{"compound": "CuHfSn", "space_group": "P-6m2, no. 187", "method": "r2SCAN+rVV10+SOC", "unit-cell volume [Å³]": 108.8, "number of atoms in the cell": 6, "volume per atom [Å³]": 18.13}
{"compound": "Ba3ScSn2O9", "space_group": "P-3m1", "method": "r²SCAN", "conventional cell volume (15 atoms) [Å³]": 215.4, "volume per atom [Å³]": 14.36}
{"compound": "Ba2BiSbO6", "space_group": "Fm-3m", "method": "r²SCAN", "unit-cell volume [Å³]": 631.9, "number of atoms in the cell": 40}
{"compound": "Au2BaGeS4", "space_group": "I222, no. 23", "method": "r²SCAN", "conventional cell volume (16 atoms) [Å³]": 407.0}
{"compound": "Ca3Ni7Ge2", "space_group": "R-3m", "method": "HSEsol", "volume of the conventional unit cell (hexagonal axes) [Å³]": 528.6, "number of formula units Z": 3}
{"compound": "Pb3In2O6", "space_group": "I4/mmm", "method": "HSE06", "unit cell volume (Z = 2) [Å³]": 352.7}
{"compound": "Ti5Zn", "space_group": "Cmmm", "method": "r²SCAN", "unit cell volume [Å³]": 200.9, "number of atoms in the cell": 12}
{"compound": "ordered K0.5Li0.5CuBr2", "space_group": "I222, no. 23", "method": "HSE06", "conventional cell volume (16 atoms) [Å³]": 471.0}
{"compound": "Br2Cl3Fr2Na3", "space_group": "Cm, no. 8", "method": "PET-MAD-S 1.6 (machine-learned potential)", "cell volume V [Å³]": 665.1, "number of formula units Z": 2}
{"compound": "Sc5Ge3", "space_group": "P63/mcm", "method": "r2SCANh", "unit-cell volume (Z = 2) [Å³]": 320.8}
{"compound": "Mn5SbTe2", "space_group": "I4/mmm, no. 139", "method": "rVV10", "volume of the conventional unit cell (16 atoms) [Å³]": 302.7, "volume per atom [Å³]": 18.92}
{"compound": "cubic zirconia", "method": "r2SCAN+rVV10", "volume of the unit cell (12 atoms) [Å³]": 131.0}
{"compound": "AgBaO2", "space_group": "Pnma, no. 62", "method": "r²SCAN", "unit cell volume [Å³]": 542.1, "number of formula units Z": 8}
{"compound": "Sn6Te5Se", "space_group": "C2/m", "method": "PBEsol", "cell volume V (24 atoms) [Å³]": 726.4}
{"compound": "Ga2InN3", "space_group": "P6_3/mcm, no. 193", "method": "rev-vdW-DF2", "unit cell volume (Z = 2) [Å³]": 206.4}
{"compound": "HfMnSi2", "space_group": "Immm, no. 71", "method": "r²SCAN", "conventional cell volume [Å³]": 688.8, "number of formula units Z": 12}